Calculated properties

the manganese rhodium selenide MnRhSe₄ (space group P2/m) was studied in r2SCAN+rVV10, where its orbital-resolved DOS at EF for Mn 3d (eV⁻¹ per Mn atom) equals 0.16, its orbital-resolved DOS at EF for Rh 4d (eV⁻¹ per Rh atom) equals 0.54 and its orbital-resolved DOS at EF for Se 4p (eV⁻¹ per Se atom) equals 0.43.
Within DFT (r2SCAN), the barium gold tin germanide Ba₂Au₃Sn₄Ge (space group P4̄m2) is found to have an orbital-resolved DOS at EF for Ba 5d (eV⁻¹ per Ba atom) of 0.42, an orbital-resolved DOS at EF for Au 5d (eV⁻¹ per Au atom) of 0.13, an orbital-resolved DOS at EF for Sn 5s (eV⁻¹ per Sn atom) of 0.070, an orbital-resolved DOS at EF for Sn 5p (eV⁻¹ per Sn atom) of 0.54, an orbital-resolved DOS at EF for Ge 4s (eV⁻¹ per Ge atom) of 0.049 and an orbital-resolved DOS at EF for Ge 4p (eV⁻¹ per Ge atom) of 0.31.
Within DFT (r2SCAN), the tungsten chromium manganese boride W₂CrMn₅B₂ (space group P4/mbm) is found to have an orbital-resolved DOS at EF for W 5d (eV⁻¹ per W atom) of 0.58, an orbital-resolved DOS at EF for Cr 3d (eV⁻¹ per Cr atom) of 0.49, an orbital-resolved DOS at EF for Mn 3d (eV⁻¹ per Mn atom) of 0.67 and an orbital-resolved DOS at EF for B 2p (eV⁻¹ per B atom) of 0.18.
Within r2SCAN+rVV10, the lanthanum zinc selenide La₂ZnSe (space group Cmcm) is found to have an orbital-resolved DOS at EF for La 5d (eV⁻¹ per La atom) of 0.76, an orbital-resolved DOS at EF for La 4f (eV⁻¹ per La atom) of 0.10, an orbital-resolved DOS at EF for Zn 3d (eV⁻¹ per Zn atom) of 0.010 and an orbital-resolved DOS at EF for Se 4p (eV⁻¹ per Se atom) of 0.055.
Within r2SCAN+rVV10, Ba2LaIn2Bi4 (space group C2/m) is found to have an orbital-resolved DOS at EF for Bi 6p (eV⁻¹ per Bi atom) of 0.23.
Within DFT (r2SCAN), Cu6NiGeS8 (space group F-43m) is found to have an orbital-resolved DOS at EF for Cu 3d (eV⁻¹ per Cu atom) of 0.63, an orbital-resolved DOS at EF for Ni 3d (eV⁻¹ per Ni atom) of 1.30, an orbital-resolved DOS at EF for Ge 4s (eV⁻¹ per Ge atom) of 0.008, an orbital-resolved DOS at EF for Ge 4p (eV⁻¹ per Ge atom) of 0.030 and an orbital-resolved DOS at EF for S 3p (eV⁻¹ per S atom) of 0.70.
Sr3Pd2Ag2Ge4 (space group Immm) was studied in DFT (r2SCAN), where its orbital-resolved DOS at EF for Sr 4d (eV⁻¹ per Sr atom) equals 0.49, its orbital-resolved DOS at EF for Pd 4d (eV⁻¹ per Pd atom) equals 0.37, its orbital-resolved DOS at EF for Ag 4d (eV⁻¹ per Ag atom) equals 0.055, its orbital-resolved DOS at EF for Ge 4s (eV⁻¹ per Ge atom) equals 0.035 and its orbital-resolved DOS at EF for Ge 4p (eV⁻¹ per Ge atom) equals 0.57.
the rubidium sodium nickel fluoride Rb₄NaNi₃F₁₂ (space group Im3̄m) was studied in r2SCAN+U, where its orbital-resolved DOS at EF for Ni 3d (eV⁻¹ per Ni atom) equals 0.63 and its orbital-resolved DOS at EF for F 2p (eV⁻¹ per F atom) equals 0.22.
Zr₃NiIr₂Al₃ intermetallic (space group P6̄2m) was studied in DFT (r2SCAN), where its orbital-resolved DOS at EF for Zr 4d (eV⁻¹ per Zr atom) equals 0.47, its orbital-resolved DOS at EF for Ni 3d (eV⁻¹ per Ni atom) equals 0.29, its orbital-resolved DOS at EF for Ir 5d (eV⁻¹ per Ir atom) equals 0.39 and its orbital-resolved DOS at EF for Al 3p (eV⁻¹ per Al atom) equals 0.29.
Within DFT (r2SCAN), Sc6AsTe3Se2 (space group C2/m) is found to have an orbital-resolved DOS at EF for Sc 3d (eV⁻¹ per Sc atom) of 0.87, an orbital-resolved DOS at EF for As 4s (eV⁻¹ per As atom) of 0.004, an orbital-resolved DOS at EF for As 4p (eV⁻¹ per As atom) of 0.031, an orbital-resolved DOS at EF for Te 5s (eV⁻¹ per Te atom) of 0.004, an orbital-resolved DOS at EF for Te 5p (eV⁻¹ per Te atom) of 0.065 and an orbital-resolved DOS at EF for Se 4p (eV⁻¹ per Se atom) of 0.033.
Within DFT (r2SCAN), ZrCuGeP (space group P4/nmm) is found to have an orbital-resolved DOS at EF for Zr 4d (eV⁻¹ per Zr atom) of 0.23, an orbital-resolved DOS at EF for Cu 3d (eV⁻¹ per Cu atom) of 0.029, an orbital-resolved DOS at EF for Ge 4s (eV⁻¹ per Ge atom) of 0.019, an orbital-resolved DOS at EF for Ge 4p (eV⁻¹ per Ge atom) of 0.076 and an orbital-resolved DOS at EF for P 3p (eV⁻¹ per P atom) of 0.065.
Within DFT (r2SCAN), LaAuIn intermetallic (space group Pnma) is found to have an orbital-resolved DOS at EF for La 5d (eV⁻¹ per La atom) of 0.97, an orbital-resolved DOS at EF for La 4f (eV⁻¹ per La atom) of 0.13, an orbital-resolved DOS at EF for Au 5d (eV⁻¹ per Au atom) of 0.10, an orbital-resolved DOS at EF for In 5s (eV⁻¹ per In atom) of 0.035 and an orbital-resolved DOS at EF for In 5p (eV⁻¹ per In atom) of 0.88.